DFT results

Compound, Space group, Functional, Cell volume V (Z = 1) [Å³], Volume per atom [Å³]
GdLa2O4Cl, No. 123, r²SCAN, 147.9, 18.49